Compound; Symmetry; Theory; Result
YNi₃Ga₂; Cmmm; r²SCAN; "average net Bader charge per Y atom 1.70 e; average net Bader charge per Ni atom -0.49 e; average net Bader charge per Ga atom -0.11 e"
TiSnO₄; Cmmm; r²SCAN; "average net Bader charge per Ti atom 2.40 e; average net Bader charge per Sn atom 2.62 e; average net Bader charge per O atom -1.25 e"
CsSrUCl6; P-31c; r2SCAN+U; "average net Bader charge per Cs atom 0.91 e; average net Bader charge per Sr atom 1.63 e; average net Bader charge per U atom 2.14 e; average net Bader charge per Cl atom -0.78 e"
C₃H₅CuN₄S; P2₁/c; r2SCAN+rVV10; "average net Bader charge per Cu atom 0.73 e; average net Bader charge per C atom 0.27 e; average net Bader charge per N atom -0.47 e; average net Bader charge per H atom 0.04 e; average net Bader charge per S atom 0.12 e"
DyFe₆Ge₆; Cmcm; r²SCAN; "average net Bader charge per Dy atom 1.48 e; average net Bader charge per Fe atom 0.15 e; average net Bader charge per Ge atom -0.39 e"
La₂MgNbO₆; P2₁/c; r²SCAN; "average net Bader charge per La atom 2.11 e; average net Bader charge per Mg atom 1.76 e; average net Bader charge per Nb atom 2.47 e; average net Bader charge per O atom -1.41 e"
Ca₄U₂O₉; P3̄c1; r2SCAN+U; "average net Bader charge per Ca atom 1.59 e; average net Bader charge per U atom 2.77 e; average net Bader charge per O atom -1.32 e"
PtAgAu₄; Cmc2₁; r²SCAN; "average net Bader charge per Pt atom -0.18 e; average net Bader charge per Ag atom 0.28 e; average net Bader charge per Au atom -0.03 e"
CaMnSi₂O₆; C2/c; r2SCAN+U; "average net Bader charge per Ca atom 1.64 e; average net Bader charge per Mn atom 1.58 e; average net Bader charge per Si atom 3.31 e; average net Bader charge per O atom -1.64 e"
Ba₂Pd₆SnSi; C2/m; r²SCAN; "average net Bader charge per Ba atom 1.34 e; average net Bader charge per Pd atom -0.60 e; average net Bader charge per Sn atom 0.23 e; average net Bader charge per Si atom 0.69 e"
Ba₃PtAs; P2₁/c; r2SCAN+rVV10; "average net Bader charge per Ba atom 1.15 e; average net Bader charge per Pt atom -1.60 e; average net Bader charge per As atom -1.85 e"
C13H16N2S; P-1; r2SCAN+rVV10; "average net Bader charge per C atom 0.13 e; average net Bader charge per H atom 0.07 e; average net Bader charge per N atom -1.30 e; average net Bader charge per S atom -0.11 e"